Calculated properties

CHGNet 0.3.0 (machine-learned potential) predicts that 3C-SiC (space group F-43m, no. 216) has a volume of the conventional unit cell (8 atoms) of 83.90 Å³.
r²SCAN gives W3B2 (space group I4_1/amd, no. 141) a unit cell volume of 229.6 Å³ and a number of atoms in the cell of 20.
GGA-PBE gives Rb2Mn3S4 (space group Ibam, no. 72) a cell volume (Z = 4) of 955.8 Å³.
r²SCAN gives YGeO (space group P4/nmm, no. 129) a volume of the unit cell of 111.0 Å³, a number of formula units Z of 2 and a volume per atom of 18.50 Å³.
GGA-PBEsol predicts that Sc3Ni2Zn (space group P4/mmm, no. 123) has a conventional cell volume (6 atoms) of 96.86 Å³.
r²SCAN+rVV10 gives CoSnCl5F (space group P1, no. 1) a cell volume V of 167.0 Å³ and a number of atoms in the cell of 8.
r²SCAN predicts that NaBrO3 (space group P2_13, no. 198) has a unit-cell volume of 297.0 Å³ and a number of atoms in the cell of 20.
r²SCAN gives La3Ir2Pt (space group R-3c, no. 167) a unit cell volume (hexagonal axes, Z = 6) of 923.0 Å³.
r²SCAN+rVV10 gives SrPbHf2O6 (space group Imm2) a unit cell volume of 273.8 Å³ and a number of atoms in the cell of 20.
r²SCAN+D3(BJ)-ATM predicts that CaSiTeO6 (space group P-6c2) has a volume of the conventional unit cell (Z = 2) of 212.6 Å³.
r²SCAN gives ScInGaCoO6 (space group R3, no. 146) a unit cell volume (hexagonal axes, 30 atoms) of 316.4 Å³.
r²SCAN predicts that Lu5Se6S2 (space group P4_332, no. 212) has a unit cell volume of 1407 Å³ and a number of atoms in the cell of 52.
r²SCAN gives Y2SiGe2 (space group C2/m, no. 12) a unit-cell volume (Z = 2) of 209.6 Å³.
HISS gives CaRhN (space group P42/mmc) a volume of the conventional unit cell of 97.39 Å³ and a number of formula units Z of 2.
HSE06+D3 gives NbBr4 (space group C2/m, no. 12) a unit cell volume (20 atoms) of 552.6 Å³ and a volume per atom of 27.63 Å³.
GGA-PBEsol predicts that BaBiLiSSe2 (space group Cmcm) has a unit-cell volume (Z = 4) of 613.4 Å³ and a volume per atom of 25.56 Å³.
GGA-PBEsol predicts that ordered Zr2Te2.5S0.5 (space group C2/m, no. 12) has a cell volume (20 atoms) of 505.1 Å³.
r²SCAN+rVV10 gives CsLiB2Br8 (space group R-3) a unit-cell volume (hexagonal axes) of 989.6 Å³ and a number of formula units Z of 3.
SevenNet-l3i5 (machine-learned potential) predicts that FeAu2Ni (space group P4/mmm, no. 123) (remark: doubtful: it relaxed to a cell whose proportions differ from the given one's by over 8%) has a volume of the unit cell of 58.85 Å³ and a number of atoms in the cell of 4.
SevenNet-0 (machine-learned potential) gives Sr3MoO6 (space group P2_1/c, no. 14) a cell volume V of 304.5 Å³, a number of formula units Z of 2 and a volume per atom of 15.22 Å³.
PET-OMat-S (machine-learned potential) predicts that orthorhombic-II ZrO2 has a unit cell volume (Z = 4) of 123.8 Å³.
HISS predicts that La2AsSe (space group P4/mmm) has a unit-cell volume (4 atoms) of 115.0 Å³.
r²SCAN predicts that Ti2NbO6 (space group P-31m, no. 162) has a conventional cell volume (9 atoms) of 95.76 Å³.
MS-B86bl predicts that SrRuFeP2 (space group I-4m2, no. 119) has a cell volume of 176.5 Å³, a number of atoms in the cell of 10 and a volume per atom of 17.65 Å³.